{"compound": "ordered Ta0.5Nb0.5C", "space_group": "P4/mmm, no. 123", "method": "GGA-PBEsol", "lattice constant a [Å]": 3.144, "lattice constant c [Å]": 4.445, "density [g/cm³]": 11.26, "mean distance to the nearest neighbour [Å]": 2.222}
{"compound": "cubic perovskite cesium calcium fluoride", "space_group": "Pm-3m, no. 221", "method": "r2SCAN meta-GGA", "electronic permittivity by r2SCAN": 2.29}
{"compound": "GdRu4Sn6", "space_group": "I-42m, no. 121", "method": "r2SCAN meta-GGA", "volume [Å³ per atom]": 21.1}
{"compound": "LuCuTe2", "space_group": "P2/m, no. 10", "method": "HSE06 hybrid DFT", "computed least direct gap [eV]": 1.22}
{"compound": "Ta4RuP", "space_group": "P4/mcc", "method": "PBEsol with the coupling to phonons", "Sommerfeld coefficient γ [mJ/(mol K²)]": 45.91}
{"compound": "TlInBr2", "space_group": "Pmmn, no. 59", "method": "HSE06 hybrid DFT", "computed least direct gap [eV]": 2.19}
{"compound": "ordered Mg0.5Cd0.5S", "space_group": "P-4m2, no. 115", "system": "+2% biaxial strain in the (001) plane", "method": "GGA-PBEsol", "lattice constant a [Å]": 4.154, "lattice constant c [Å]": 5.514, "density [g/cm³]": 3.504, "mean distance to the nearest neighbour [Å]": 2.474, "shortest distance from S to its first shell of neighbours [Å]": 2.455, "longest distance from S to its first shell of neighbours [Å]": 2.532}
{"compound": "antiperovskite MgCNi3", "system": "-1% biaxial strain in the (001) plane", "method": "GGA-PBEsol", "lowest optical phonon at the zone centre (negative if imaginary) [cm⁻¹]": 124.4}
{"compound": "PdAg3", "space_group": "I4/mmm, no. 139", "system": "+3% uniaxial strain along [001]", "method": "EAM (force field)", "energy relative to the unstrained cell [meV/atom]": 2.462, "uniaxial stress, positive in tension [GPa]": 1.633}
{"compound": "rhodium (111) facet at a temperature of 180 °C and a strain of +2%", "method": "VASP (RPBE)", "d-band centre [eV]": -1.71, "lowest exchange energy with the second layer [eV]": 0.00, "CO adsorption energy [eV]": -1.57, "C-O stretch of atop CO [cm⁻¹]": 2031}
{"compound": "TmNiBC", "space_group": "P4/nmm", "method": "r2SCAN meta-GGA", "volume [Å³ per atom]": 11.6}
{"compound": "WTcRuGa", "space_group": "F-43m, no. 216", "method": "r2SCAN meta-GGA", "density [g/cm³]": 13.10, "cohesive energy [eV/atom]": 6.09, "states at Fermi level [per eV per atom]": 0.147}